Calculated properties

According to GGA-PBEsol, hexagonal LaZnTl (P6₃/mmc) has a volume of the conventional unit cell of 150.8 Å³, a number of atoms in the cell of 6 and a volume per atom of 25.13 Å³. According to r²SCAN, orthorhombic VRu₂Rh₈Ir (Pmm2) has a volume of the conventional unit cell of 163.4 Å³ and a number of atoms in the cell of 12. At the PET-OMAD-S (machine-learned potential) level, trigonal Cd₆Se₅Te (P31m) shows a volume of the conventional unit cell of 349.2 Å³ and a number of atoms in the cell of 12. According to GGA-PBE, cubic Na₂CdPb (F4̄3m) has a volume of the conventional unit cell of 422.9 Å³ and a number of atoms in the cell of 16. At the PET-OMAD-S (machine-learned potential) level, triclinic Hf₄Nb₃WC₆ (P1) shows a volume of the conventional unit cell (Z = 1) of 181.4 Å³ and a volume per atom of 12.95 Å³. According to GGA-PBEsol, orthorhombic CdZnO₂ (Pmn2₁) has a volume of the conventional unit cell of 109.3 Å³ and a number of formula units Z of 2. According to r²SCAN, rhombohedral CuIrO₂ (R3̄m) has a volume of the conventional unit cell (hexagonal axes) of 146.6 Å³ and a number of formula units Z of 3. According to r²SCAN, orthorhombic NaO₃ (Imm2) has a volume of the conventional unit cell (Z = 2) of 98.59 Å³. According to GGA-PBEsol, cubic CaZn₃O₄ (Pm3̄m) has a volume of the conventional unit cell (8 atoms) of 85.99 Å³ and a volume per atom of 10.75 Å³. At the vdW-DF-cx level, orthorhombic Zr₂TeSe (Pmc2₁) shows a volume of the conventional unit cell of 180.4 Å³ and a number of formula units Z of 2. According to DFT-LDA, zinc-blende CuCl (F-43m) has a volume of the conventional unit cell (8 atoms) of 141.2 Å³. According to GGA-PBEsol, trigonal BaV₂CoO₈ (P3̄) (remark: doubtful) has a volume of the conventional unit cell (12 atoms) of 162.5 Å³. According to PET-MAD-S 1.6 (machine-learned potential), cubic Ra₂LuBiO₆ (Fm3̄m) has a volume of the conventional unit cell of 646.7 Å³, a number of formula units Z of 4 and a volume per atom of 16.17 Å³. At the GFN1-xTB (tight binding) level, hexagonal BP (P6̄m2) shows a volume of the conventional unit cell of 63.61 Å³, a number of atoms in the cell of 4 and a volume per atom of 15.90 Å³. At the PET-MAD-S 1.6+D3(BJ) (machine-learned potential) level, Li6Au2IBr3 (C2) shows a volume of the conventional unit cell of 498.7 Å³, a number of atoms in the cell of 24 and a volume per atom of 20.78 Å³. At the MACE-MPA-0 (machine-learned potential) level, LaTiNi2Ge2 (P-3m1) shows a volume of the conventional unit cell of 105.8 Å³ and a number of formula units Z of 1. According to r²SCAN, hexagonal Y₂Fe₅Ni₃B₂ (P6mm) has a volume of the conventional unit cell of 154.7 Å³ and a number of atoms in the cell of 12. At the r²SCAN level, TiSiC2 (P3m1) shows a volume of the conventional unit cell of 46.67 Å³ and a number of atoms in the cell of 4. According to r²SCAN, monoclinic LiCuSi₂B₁₂ (Cc) has a volume of the conventional unit cell of 566.4 Å³ and a number of atoms in the cell of 64. According to optB88-vdW, monoclinic BaSrSc₂S₆ (Cm) has a volume of the conventional unit cell of 512.2 Å³ and a number of formula units Z of 2. According to GGA-PBEsol, triclinic FrRuCl₂F₄ (P1̄) (remark: not the ground state) has a volume of the conventional unit cell (8 atoms) of 178.8 Å³. At the PET-OMat-S (machine-learned potential) level, rhombohedral Li₃NbS₃Se (R3m) shows a volume of the conventional unit cell (hexagonal axes) of 697.1 Å³ and a number of atoms in the cell of 24. According to r²SCAN, 4H-Ag has a volume of the conventional unit cell (4 atoms) of 69.24 Å³. According to vdW-DF-C09, orthorhombic Co₂PtNiAl₄ (Amm2) (remark: doubtful: it relaxed to a cell whose proportions differ from the given one's by over 8%) has a volume of the conventional unit cell (16 atoms) of 198.9 Å³ and a volume per atom of 12.43 Å³.